DFT results

Crystal  Space group  Method  Result
BaNbIr₆Si₄  No. 191  DFT (PBEsol)  volume of the conventional unit cell (Z = 1) 193.5 Å³; volume per atom 16.13 Å³
CaSr₃Ni  No. 42  DFT-LDA  conventional cell volume (Z = 4) 717.0 Å³
TiMo₂B₂  No. 127  DFT (r2SCAN)  unit cell volume (Z = 2) 112.4 Å³
PbSrHf₂O₆  No. 123  SevenNet-l3i5+D3(BJ) (machine-learned potential)  unit cell volume 140.5 Å³; number of formula units Z 1; volume per atom 14.05 Å³
Co₂PtNi  No. 47  DFT (PBEsol)  unit-cell volume (Z = 1) 46.91 Å³; volume per atom 11.73 Å³
Mg2CdHgSeTe3  Pm  hybrid DFT (HSE06)  cell volume 261.9 Å³; number of formula units Z 1
SiP  No. 6  DFT (r2SCAN)  volume of the unit cell 176.6 Å³; number of atoms in the cell 8
Sr2CaMg6Sb6  P-31m  vdW-DF2  unit cell volume 476.0 Å³; number of formula units Z 1
CsNa₂PuCl₆  No. 146  r2SCAN+U  cell volume V (hexagonal axes, Z = 3) 910.2 Å³
Sc3Al2BN6  P3m1  rSCAN  volume of the conventional unit cell (12 atoms) 140.7 Å³
K₃As₇  No. 148  r2SCAN+rVV10  volume of the unit cell (hexagonal axes) 1988 Å³; number of atoms in the cell 60; volume per atom 33.14 Å³
CO2  Cc  DFT (PBEsol)  unit cell volume (24 atoms) 189.0 Å³; volume per atom 7.874 Å³
half-Heusler ZrPdSn  -  DFT (r2SCAN)  cell volume V 256.9 Å³; number of formula units Z 4
FeTeS  P21/c  MACE-MPA-0 (machine-learned potential)  unit cell volume (Z = 4) 198.0 Å³
3C-GaP  -  PET-OMAD-S (machine-learned potential)  cell volume (8 atoms) 160.8 Å³; volume per atom 20.11 Å³
Ca₂NH  No. 166  vdW-DF2  cell volume V (hexagonal axes) 200.7 Å³; number of atoms in the cell 12
tetragonal WSi2  I4/mmm  DFT (r2SCAN)  unit cell volume (Z = 2) 80.52 Å³; volume per atom 13.42 Å³
MgGaAlO₄  No. 160  DFT (r2SCAN)  cell volume V (hexagonal axes, Z = 3) 212.0 Å³
Li₃Sc₂As₃  No. 166  DFT (r2SCAN)  cell volume V (hexagonal axes, Z = 3) 408.5 Å³
Te₂SO₇  No. 31  r2SCAN+rVV10  conventional cell volume 285.0 Å³; number of formula units Z 2
Li2TiF6  P42/mnm  DFT (r2SCAN)  volume of the unit cell 189.7 Å³; number of formula units Z 2; volume per atom 10.54 Å³
HfZrC2  R-3m  SevenNet-0 (machine-learned potential)  volume of the unit cell (hexagonal axes) 154.4 Å³; number of formula units Z 3
Ta₅Ge₃  No. 140  optB88-vdW  cell volume 535.7 Å³; number of formula units Z 4
Te₇O₁₂F₄  No. 15  r2SCAN+rVV10  volume of the conventional unit cell 1384 Å³; number of formula units Z 4; volume per atom 15.04 Å³